crystal	space group	system	functional	remark	Seebeck coefficient at 900 K (doping 1e+18 per cm³) [μV/K]	Seebeck coefficient at 900 K (doping 1e+19 per cm³) [μV/K]	Seebeck coefficient at 900 K (doping 1e+20 per cm³) [μV/K]	Seebeck coefficient at 900 K (doping 1e+21 per cm³) [μV/K]
YbLiSb	Pnma, #62	free holes	r²SCAN + SOC	The undoped crystal's own electrons and holes change the coefficient by 10 μV/K or more up to 10²¹ per cm³ at 300 K, up to 10²¹ at 600 K and up to 10²¹ at 900 K, and the second set's often at heavier doping and lower temperature too. Those values, of which some even have their sign reversed, hang on the overlap, and on giving electrons and holes the same relaxation time. r2SCAN can close a real gap; The holes are so heavy that they may hop rather than move in bands, which the calculation assumes	-73	-73	-73	-80
WO₈P₂	C2/m, #12	free holes	r²SCAN + SOC	The holes are so heavy that they may hop rather than move in bands, which the calculation assumes	779	581	382	177